First-principles data

MgZnPdO4 in Imma, at 600 K
functional: DFT-r2SCAN
lattice thermal conductivity κL of an individual 100 nm crystallite along the a axis: 6.9 W/(m K)
lattice thermal conductivity along the b axis within a single 100 nm grain: 8.2 W/(m K)
intragrain lattice thermal conductivity along c for a grain size of 100 nm: 5.4 W/(m K)

FeVF₆ in R3̄, #148, at 300 K
functional: r2SCAN+U
lattice thermal conductivity κL of an individual 100 nm crystallite along the a axis: 5.3 W/(m K)
lattice thermal conductivity along the b axis within a single 100 nm grain: 5.3 W/(m K)
intragrain lattice thermal conductivity along c for a grain size of 100 nm: 7.2 W/(m K)

Ba₂Zn₂Sb₂O in P6₃/mmc, #194, at 600 K
functional: r2SCAN+rVV10
lattice thermal conductivity κL of an individual 100 nm crystallite along the a axis: 1.5 W/(m K)
lattice thermal conductivity along the b axis within a single 100 nm grain: 1.5 W/(m K)
intragrain lattice thermal conductivity along c for a grain size of 100 nm: 1.1 W/(m K)

Cu₂GaBSe₄ in I4̄, #82, at 300 K
functional: DFT-r2SCAN
lattice thermal conductivity κL of an individual 100 nm crystallite along the a axis: 2.6 W/(m K)
lattice thermal conductivity along the b axis within a single 100 nm grain: 2.6 W/(m K)
intragrain lattice thermal conductivity along c for a grain size of 100 nm: 2.5 W/(m K)

Nd2O2Te in I4/mmm, at 300 K
functional: DFT-r2SCAN
lattice thermal conductivity κL of an individual 100 nm crystallite along the a axis: 7.0 W/(m K)
lattice thermal conductivity along the b axis within a single 100 nm grain: 7.0 W/(m K)
intragrain lattice thermal conductivity along c for a grain size of 100 nm: 2.0 W/(m K)

barium yttrium oxide (BaY₂O₄) in Cmcm, #63, at 300 K
functional: DFT-r2SCAN
lattice thermal conductivity κL of an individual 100 nm crystallite along the a axis: 7.4 W/(m K)
lattice thermal conductivity along the b axis within a single 100 nm grain: 3.2 W/(m K)
intragrain lattice thermal conductivity along c for a grain size of 100 nm: 3.5 W/(m K)

V(CO3)2 in P21/c, at 600 K
functional: r2SCAN+U
lattice thermal conductivity κL of an individual 100 nm crystallite along the a axis: 2.5 W/(m K)
lattice thermal conductivity along the b axis within a single 100 nm grain: 0.92 W/(m K)
intragrain lattice thermal conductivity along c for a grain size of 100 nm: 2.2 W/(m K)

BaMgB₂O₅ in P2₁/c, #14, at 300 K
functional: DFT-r2SCAN
lattice thermal conductivity κL of an individual 100 nm crystallite along the a axis: 1.1 W/(m K)
lattice thermal conductivity along the b axis within a single 100 nm grain: 1.9 W/(m K)
intragrain lattice thermal conductivity along c for a grain size of 100 nm: 1.4 W/(m K)

NiZrTeO₆ in P3̄1c, #163, at 600 K
functional: r2SCAN+U
lattice thermal conductivity κL of an individual 100 nm crystallite along the a axis: 2.1 W/(m K)
lattice thermal conductivity along the b axis within a single 100 nm grain: 2.1 W/(m K)
intragrain lattice thermal conductivity along c for a grain size of 100 nm: 1.9 W/(m K)

AgFe(CO3)2 in R-3, at 600 K
functional: r2SCAN+U
lattice thermal conductivity κL of an individual 100 nm crystallite along the a axis: 2.0 W/(m K)
lattice thermal conductivity along the b axis within a single 100 nm grain: 2.0 W/(m K)
intragrain lattice thermal conductivity along c for a grain size of 100 nm: 0.81 W/(m K)

CaGe₄O₉ in C2, #5, at 600 K
functional: DFT-r2SCAN
lattice thermal conductivity κL of an individual 100 nm crystallite along the a axis: 2.1 W/(m K)
lattice thermal conductivity along the b axis within a single 100 nm grain: 1.6 W/(m K)
intragrain lattice thermal conductivity along c for a grain size of 100 nm: 3.7 W/(m K)

SrInAsO in P6₃mc, #186, at 600 K
functional: DFT-r2SCAN
lattice thermal conductivity κL of an individual 100 nm crystallite along the a axis: 2.1 W/(m K)
lattice thermal conductivity along the b axis within a single 100 nm grain: 2.1 W/(m K)
intragrain lattice thermal conductivity along c for a grain size of 100 nm: 1.2 W/(m K)

hexagonal YMO in P6₃cm, #185, at 600 K
functional: r2SCAN+U
lattice thermal conductivity κL of an individual 100 nm crystallite along the a axis: 3.2 W/(m K)
lattice thermal conductivity along the b axis within a single 100 nm grain: 3.2 W/(m K)
intragrain lattice thermal conductivity along c for a grain size of 100 nm: 4.6 W/(m K)

LiNbO3-type manganese(II) titanate, at 600 K
functional: r2SCAN+U
lattice thermal conductivity κL of an individual 100 nm crystallite along the a axis: 3.3 W/(m K)
lattice thermal conductivity along the b axis within a single 100 nm grain: 3.3 W/(m K)
intragrain lattice thermal conductivity along c for a grain size of 100 nm: 3.1 W/(m K)

AgAl₃As₂Te₂ in P4̄m2, #115, at 600 K
functional: r2SCAN+rVV10
lattice thermal conductivity κL of an individual 100 nm crystallite along the a axis: 1.5 W/(m K)
lattice thermal conductivity along the b axis within a single 100 nm grain: 1.5 W/(m K)
intragrain lattice thermal conductivity along c for a grain size of 100 nm: 0.42 W/(m K)

germanium ditelluride (GeTe₂) in I4̄2d, #122, at 300 K
functional: r2SCAN+rVV10
lattice thermal conductivity κL of an individual 100 nm crystallite along the a axis: 0.86 W/(m K)
lattice thermal conductivity along the b axis within a single 100 nm grain: 0.86 W/(m K)
intragrain lattice thermal conductivity along c for a grain size of 100 nm: 1.4 W/(m K)

TbRhO₃ in Pnma, #62, at 600 K
functional: DFT-r2SCAN
lattice thermal conductivity κL of an individual 100 nm crystallite along the a axis: 2.6 W/(m K)
lattice thermal conductivity along the b axis within a single 100 nm grain: 2.4 W/(m K)
intragrain lattice thermal conductivity along c for a grain size of 100 nm: 2.1 W/(m K)

Lu(OH)2Cl in Pnma, at 300 K
functional: r2SCAN+rVV10
lattice thermal conductivity along the b axis within a single 100 nm grain: 6.6 W/(m K)
intragrain lattice thermal conductivity along c for a grain size of 100 nm: 3.5 W/(m K)

Ba₂TaMoN₅ in Cmc2₁, #36, at 300 K
functional: DFT-r2SCAN
lattice thermal conductivity κL of an individual 100 nm crystallite along the a axis: 4.9 W/(m K)
lattice thermal conductivity along the b axis within a single 100 nm grain: 1.0 W/(m K)
intragrain lattice thermal conductivity along c for a grain size of 100 nm: 1.3 W/(m K)

ZnAlPSe in R3m, at 600 K
functional: DFT-r2SCAN
lattice thermal conductivity κL of an individual 100 nm crystallite along the a axis: 7.5 W/(m K)
lattice thermal conductivity along the b axis within a single 100 nm grain: 7.5 W/(m K)
intragrain lattice thermal conductivity along c for a grain size of 100 nm: 4.1 W/(m K)

CuSeO3 in P21/c, at 300 K
functional: r2SCAN+rVV10
lattice thermal conductivity κL of an individual 100 nm crystallite along the a axis: 2.9 W/(m K)
lattice thermal conductivity along the b axis within a single 100 nm grain: 3.3 W/(m K)
intragrain lattice thermal conductivity along c for a grain size of 100 nm: 4.6 W/(m K)

Ba4HfO6 in R-3c, at 300 K
functional: DFT-r2SCAN
lattice thermal conductivity κL of an individual 100 nm crystallite along the a axis: 1.6 W/(m K)
lattice thermal conductivity along the b axis within a single 100 nm grain: 1.6 W/(m K)
intragrain lattice thermal conductivity along c for a grain size of 100 nm: 2.5 W/(m K)

ordered CdTe₀.₂₅Se₀.₇₅ in R3m, #160, at 300 K
functional: r2SCAN+rVV10
lattice thermal conductivity κL of an individual 100 nm crystallite along the a axis: 2.2 W/(m K)
lattice thermal conductivity along the b axis within a single 100 nm grain: 2.2 W/(m K)
intragrain lattice thermal conductivity along c for a grain size of 100 nm: 1.6 W/(m K)

CuMgO₂ in Cmme, #67, at 600 K
functional: DFT-r2SCAN
lattice thermal conductivity κL of an individual 100 nm crystallite along the a axis: 6.6 W/(m K)
lattice thermal conductivity along the b axis within a single 100 nm grain: 6.3 W/(m K)
intragrain lattice thermal conductivity along c for a grain size of 100 nm: 5.5 W/(m K)